DFT results

When the Zr-Ir compound Zr2Ir (space group Pnma, orthorhombic) is calculated with r2SCAN, the conventional cell volume (Z = 4) is 246.4 Å³.